Crystal, Symmetry, Theory, Remark, Result, observed
CaMnPa2O8 (calcium manganese protactinium oxide), Cmmm, r2SCAN, -, me* 12.00 m_0, -
BaSrTe2, R-3m, r2SCAN, -, lowest optical phonon frequency at Γ (imaginary shown as negative) 78.21 cm^-1; mean clamped-ion dielectric constant 5.343; direction-averaged n(0) 2.312; birefringence (ne − no) 0.006, -
Sr2PdO3(001)/tetragonal PbTiO3(210), -, r2SCAN+rVV10 with HSE06 band edges, -, valence band step from the substrate to the film 0.175 eV; conduction band step from the substrate to the film -0.652 eV, -
Fe-Pd-Cu compound FePd12Cu6, R-3, r2SCAN, -, principal component of the electric field gradient at the iron site -0.18 ×10²¹ V/m²; asymmetry parameter η of the Fe EFG tensor 0.00; principal component of the electric field gradient at the copper site 0.57 ×10²¹ V/m²; asymmetry parameter η of the Cu EFG tensor 0.80; abs(CQ) for Cu 3.04 MHz; highest Cu NQR frequency 1.68 MHz, -
Co2SeS, P2, r2SCAN+rVV10, -, fractional change in magnetic moment per fractional change in volume 1.71; bulk modulus under hydrostatic loading 23.0 GPa, -
Pr3CoGe2, Pnma, HSE06, 4f levels left out, calculated band gap Eg 0.00 eV, -
Y-Cu-Bi compound Y2Cu2Bi, P4/mbm, r2SCAN, -, interband part of Im ε(ω) at a photon energy of 3 eV 16; interband part of Im ε(ω) at a photon energy of 5 eV 6.2, -
lithium peroxide, Pbca, r2SCAN, -, mass density 2.18 g/cm^3; cohesive energy 3.67 eV/atom, "Li2O2 (hexagonal, P63/mmc): density = 2.363 g/cm³"